a thermal average over PBEsol's bands (fitted to HSE06's) gives MgCdSe2 in P-4m2 an electron conductivity mass m*c from the HSE06 band structure of 0.181 m₀.